Computed values

Calculations on Cs2Pd3Se4 in Fmmm (temperature: 300 K) with r2SCAN+rVV10 yield a v_median of heat carriers along the axis of largest κ of 1.1 km/s and a median lifetime of the phonons responsible for heat conduction along the easiest heat-flow direction of 10 ps.